Calculated properties

According to DFT-r2SCAN, Pd$_5$MgSc$_2$ (Pbam, no. 55) has an energy above the ground-state hull of 0.0 meV/atom, a crystal binding energy relative to isolated atoms of 4.67 eV atom⁻¹, a D(E$_F$) of 0.23 per eV per atom, an unrenormalised electronic heat capacity coefficient of 4.32 mJ/(mol K²) and a ρ of 8.35 g/cm3.